Calculated properties

crystal, symmetry, system, theory, "mean phonon Γ/ω (HSE06, 300 K) [%]", "ratio of coherences' conductivity κ_C to total lattice thermal conductivity at 300 K (Boltzmann equation, HSE06) [%]"
TlSc3N2, P63/mmc, temperature: 300, Boltzmann equation in the hybrid HSE06, 0.7, 0.53